{"compound": "Sr3GdRhO6", "space_group": "R-3c", "method": "r2SCAN meta-GGA", "computed lowest direct bandgap [eV]": 2.55}